First-principles data

According to r2SCAN meta-GGA, Ba5Ir2O10 (C2221, no. 20) has a hole mass (along b) of 11 m_e, a hole mass (along a) of 14 m_e and a hole mass (along c) of 31 m_e.
According to r²SCAN+rVV10, C18H16O4S2 (P-1) has a hole mass (at 15° from the normal to the bc plane) of 2.1 m_e and a hole mass (at 6° from [1−1−1]) of 9.5 m_e.
According to r²SCAN+rVV10, C8H8N2O3 (P-1, no. 2) has a hole mass (along a) of 1.2 m_e and a hole mass (at 10° from the normal to the ac plane) of 31 m_e.
At the r2SCAN meta-GGA level, CsIn5S8 (C2/m) shows a hole mass (at 23° from [10−1]) of 0.81 m_e, a hole mass (along b) of 1.6 m_e and a hole mass (at 16° from [101]) of 3.3 m_e.
According to r²SCAN+U+rVV10, KPb2TiBr8 (P-1) has a hole mass (along b) of 3.4 m_e, a hole mass (at 4° from [10−1]) of 11 m_e and a hole mass (at 14° from [101]) of 28 m_e.
According to r²SCAN+U+rVV10, TlVCl3 (P63/mmc, no. 194) has a hole mass (in the ab plane) of 9.1 m_e and a hole mass (along c) of 8.1 m_e.
At the r²SCAN+U level, Ag3UBr2Cl6 (C2/m, no. 12) shows a hole mass (at 10° from [101]) of 1.8 m_e, a hole mass (along b) of 1.9 m_e and a hole mass (at 24° from c) of 4.4 m_e.
According to r²SCAN+U, TlCo2O4 (P2/m, no. 10) has a hole mass (along b) of 0.083 m_e, a hole mass (at 3° from [10−1]) of 0.68 m_e and a hole mass (at 22° from [101]) of 1.7 m_e.
At the r²SCAN+rVV10 level, Rb2GaAlS4 (Fddd, no. 70) shows a hole mass (along a) of 1.3 m_e, a hole mass (along b) of 1.5 m_e and a hole mass (along c) of 22 m_e.
According to r²SCAN+rVV10, Rb2ZnBiH (P21/m, no. 11) has a hole mass (along b) of 0.12 m_e, a hole mass (along c) of 14 m_e and a hole mass (normal to the bc plane) of 32 m_e.
According to r2SCAN meta-GGA, YBiO3 (R3c, no. 161) has a hole mass (in the ab plane) of 3.9 m_e and a hole mass (along c) of 3.0 m_e.
According to r²SCAN+rVV10, BiB4O6(OH)3 (P-1, no. 2) has a hole mass (at 15° from [1−10]) of 1.7 m_e, a hole mass (at 23° from [110]) of 6.1 m_e and a hole mass (at 5° from the normal to the ab plane) of 39 m_e.
According to r²SCAN+rVV10, Rb2CuPuBr6 (C2/m) has a hole mass (along c) of 6.7 m_e.
At the r²SCAN+U level, CaFePuO6 (P-31c, no. 163) shows a hole mass (in the ab plane) of 7.2 m_e and a hole mass (along c) of 15 m_e.
According to r²SCAN+rVV10, Rb5OIBr2 (Immm) has a hole mass (along a) of 0.48 m_e.
At the r2SCAN meta-GGA level, BiSc(PO4)2 (P-3m1, no. 164) shows a hole mass (in the ab plane) of 3.0 m_e and a hole mass (along c) of 15 m_e.